DFT results

formula & symmetry & case & functional & tin isomer shift referenced to SnO2 or CaSnO3 [mm/s] & Sn quadrupole splitting [mm/s] & Sn-site Vzz [×10²¹ V/m²] & asymmetry parameter of the electric field gradient at Sn \\
\hline
Sn2Ag2Ba & C2/m & 119Sn Mössbauer spectrum & r2SCAN & 2.01 & -0.78 & 9.38 & 0.00 \\